Computed values

Crystal	Method	Remark	Density (d) [g/cm3]	Modulus of elasticity in tension [GPa]	Mean coordination of the cations	Average bond distance [Å]	Energy of formation from the elements [eV atom⁻¹]
amorphous Hf$_{27.3}$Zr$_6$O$_{66.7}$	r²SCAN+rVV10	a learned potential made the glass	8.802	152.249	6.518	2.111	-3.714